TiV4Ga (Cmmm) was studied in r²SCAN, where its mean interband ε″ (800–2500 nm) equals 47. Within GGA-PBEsol, monoclinic Sr4GeTeI2 (#10) (+3% uniaxial strain along [100]) is found to have a lowest zone-centre optic mode frequency (negative when imaginary) of 26.26 cm⁻¹. Within HSE06+BSE, rhombohedral ZnTlN3O6 (#146) is found to have a ground-state direct-exciton binding energy of 2.268 eV and a photon energy of the first optically allowed exciton resonance of 3.164 eV. monoclinic intermetallic Ag5Zn2Al4 (#12) was studied in r²SCAN, where its ⟨q_Bader⟩(Ag) equals -0.67 e, its ⟨q_Bader⟩(Zn) equals -0.12 e and its ⟨q_Bader⟩(Al) equals 0.90 e. Within r²SCAN with HSE06 band edges, F vacancy in rhombohedral LaOF (R-3m) is found to have a (+/0) donor level above the valence band of 4.28 eV, a (+/0) donor level below the conduction band of 1.57 eV, a (0/-) acceptor level above the valence band of 5.30 eV and a (0/-) acceptor level below the conduction band of 0.56 eV. Within r²SCAN+rVV10, C8H14Cl2N10 (P-1) is found to have an electron band mass of 2.50 m_0. tetragonal MgGa2Se4 (magnesium gallium selenide) (#111) was studied in WC, where its electron band mass equals 0.14 m_0. Mo4ZnAlC2 (P-6m2) was studied in r²SCAN, where its formation enthalpy equals -0.10 eV/atom. The (100) surface of Mg2Ge3O8 (C2/m) was studied in r²SCAN, where its surface ionization potential equals 5.59 eV. monoclinic GaAl2As2P (#8) was studied in r²SCAN, where its V/N equals 22.0 Å³/atom. Within r²SCAN, VCr2Si (P42/mmc) is found to have a nearest-neighbour Cr–Cr distance of 2.25 Å, a nearest-neighbour V–V distance of 2.26 Å and a Cr–Si nearest-neighbor distance of 2.54 Å. Within r²SCAN, monoclinic Cu2ZnSiTe3S(010) (#8) is found to have an adsorption energy of the undissociated CH4 molecule with the r²SCAN meta-GGA of -0.11 eV. beta-CoSO4(110) (O termination above O) was studied in r²SCAN+U, where its energy of occupied surface states above the valence band maximum equals 0.38 eV, its offset of the empty surface band minimum below the bulk CBM equals 0.49 eV and its azimuthally averaged tensile surface stress equals 0.9 N/m. Within r²SCAN+U, monoclinic MnP4O11 (#14) is found to have an average Bader volume of Mn of 9.9 Å3, an average Bader volume of P of 3.0 Å3 and an average Bader volume of O of 17.0 Å3. F-43m AlP(110) on top of I-42d ZnSiAs2(110), coincidence cell 2 was studied in r²SCAN+rVV10, where its W_sep equals 1.10 J/m2, its smallest atom-to-atom distance between the two slabs equals 2.30 Å and its interfacial dipole equals -0.01 eV. Within LDA, the O_{F} defect (2-fold site) in tetragonal AgBF5 (#85) (2.5% O) is found to have a density of states within about 0.4 eV of the Fermi energy of 0.202 states/eV per atom. Within r²SCAN+rVV10, C14H14Cl2N4Zn (P21) is found to have an electron band mass of 5.30 m_0. Within r²SCAN+rVV10, cubic intermetallic SrRu4Bi12 (#204) is found to have a calculated band gap Eg of 0.00 eV. Within r²SCAN+rVV10 with HSE06 band edges, Na vacancy in NaDySe2 (R-3m) (in the growth that favours it most) (remark: further charges may be stable) is found to have a defect formation energy with EF halfway between the VBM and CBM of 0.23 eV. The V_{Ca}^0 defect in orthorhombic CaCu2O3 (calcium copper oxide) (#59) (Ca-rich) was studied in r²SCAN, where its energy of formation equals 7.60 eV. cubic intermetallic ScHfNi4 (#216) was studied in r²SCAN, where its bulk modulus equals 176 GPa. tetragonal BaAuF4 (barium gold fluoride) (#140) was studied in r²SCAN, where its electron band mass equals 30.00 m_0. triclinic C15H11NO4S (#2) was studied in r²SCAN+rVV10, where its energy offset between the first and second valence bands equals 0.00 eV. monoclinic Cr2N (chromium nitride) (#14) was studied in r²SCAN, where its partial DOS of Cr 3d states at EF per eV and Cr atom equals 0.21 and its partial DOS of N 2p states at EF per eV and N atom equals 0.035.